DFT results

We ran r2SCAN+rVV10 on Cd3Zn2SeTe4 (I-4m2) and found that its harmonic mean of the directional hole effective masses is 0.224 m_e.
We ran GGA-PBEsol on In$_{2}$Ti$_{2}$O$_{7}$ (C2/m, No. 12) (remark: doubtful) and found that its harmonic mean of the directional hole effective masses is 1.349 m_e.
When In$_{4}$SiS$_{4}$ (Cc, No. 9) (ε_[010] = +2%, uniaxial) is calculated with GGA-PBEsol, the harmonic mean of the directional hole effective masses is 0.294 m_e, the E$_{strain}$ is 0.745 meV per atom and the uniaxial stress (+ tensile, − compressive) is 0.513 GPa.
We ran GGA-PBEsol on Cs$_{3}$RbCu$_{2}$P$_{2}$ (Pm, No. 6) and found that its harmonic mean of the directional hole effective masses is 0.944 m_e, its isotropic shear modulus μ (Hill approximation) is 7.14 GPa, its VRH Young's modulus is 19.17 GPa, its highest Γ-point phonon frequency of the simulation cell is 347.4 1/cm, its ν$_{H}$ is 0.343 and its aggregate compressional wave velocity V$_{P}$ is 2.557 km s⁻¹.
We ran OFR2 on KNCO (R3m) and found that its harmonic mean of the directional hole effective masses is 2.587 m_e.
When dibarium silicate (P2$_{1}$/m, No. 11) ((100)-plane biaxial strain: -3.6%) is calculated with PBEsol+D3(BJ) (remark: doubtful), the harmonic mean of the directional hole effective masses is 7.274 m_e.
We ran DFT-LDA on Rb$_{2}$HOCl (P2$_{1}$/m, No. 11) (remark: doubtful) and found that its harmonic mean of the directional hole effective masses is 8.383 m_e.
We ran GGA-PBEsol on CsBiSSe (R3m, No. 160) ((0001)-plane biaxial strain: +1.6%) and found that its harmonic mean of the directional hole effective masses is 0.781 m_e, its E$_{strain}$ is 3.086 meV per atom and its average in-plane stress (σ$_{xx}$ + σ$_{yy}$)/2 (tensile > 0) is 0.968 GPa.